Calculated properties

* AgCu3S2 [R-3m]: optB88-vdW volume of the unit cell (hexagonal axes) 293.2 Å³, number of atoms in the cell 18
* LiGdHg2Cd12S16 [Cm]: r2SCAN+rVV10 unit cell volume (64 atoms) 1604 Å³, volume per atom 25.07 Å³
* Hf3Mn2Cu [P4/mmm]: DFT-r2SCAN unit cell volume 105.4 Å³, number of atoms in the cell 6
* Ti4Mn3Ru [Pmmm]: DFT-PBEsol unit cell volume 105.0 Å³, number of formula units Z 1, volume per atom 13.12 Å³
* ZrGe [C2/c]: DFT-PBEsol volume of the unit cell (Z = 4) 146.5 Å³, volume per atom 18.31 Å³
* FePd [R-3m]: MACE-MPA-0 (machine-learned potential) unit cell volume (hexagonal axes) 84.51 Å³, number of atoms in the cell 6
* FeF4 [I4/m]: r2SCAN+U unit cell volume 423.6 Å³, number of formula units Z 6
* Au [P6/mmm]: r2SCAN-L unit cell volume 19.42 Å³, number of atoms in the cell 1
* Rb3Lu2(AsO4)3 [C2/c]: DFT-r2SCAN unit cell volume (Z = 4) 1229 Å³, volume per atom 15.36 Å³
* Mg2Cd3S4Se [Imm2]: DFT-PBEsol volume of the conventional unit cell (20 atoms) 489.5 Å³
* CuCrBr5 [C2/m]: r2SCAN+rVV10 cell volume 719.0 Å³, number of formula units Z 4
* ordered Mg0.25Zn0.75O [P3m1]: DFT-PBE cell volume 98.77 Å³, number of atoms in the cell 8, volume per atom 12.35 Å³
* TiNbSbO6 [P21/c]: DFT-r2SCAN unit cell volume 443.9 Å³, number of formula units Z 4, volume per atom 12.33 Å³
* Cs2SrMnBr6 [P-3m1]: DFT-PBEsol unit-cell volume (10 atoms) 367.1 Å³
* CoP3 [Im-3]: PET-OMat (a learned potential that was trained on PBE), at its own relaxed structure and not DFT's cell volume (32 atoms) 460.2 Å³
* Ti3Sn [I4/mmm]: PET-OMAD-S (machine-learned potential) unit cell volume 139.3 Å³, number of formula units Z 2